{"formula": "C10H12CuN2O8S2", "sg": "#14", "xc": "r²SCAN+rVV10", "shortest H–O distance [Å]": 0.98, "shortest H–C distance [Å]": 1.08, "shortest N–C distance [Å]": 1.34, "nearest-neighbour C–C distance [Å]": 1.38, "shortest O–S distance [Å]": 1.46, "shortest N–Cu distance [Å]": 1.98}
{"formula": "zinc-blende BeSe", "sg": "F-43m", "case": "+1.6% biaxial strain in the (110) plane", "expt.": "unstrained BeSe (zincblende, F-43m): smallest direct gap = 5.5 eV (direct gap at zone centre)", "xc": "DFT (LDA)", "calculated minimum direct energy gap [eV]": 4.055}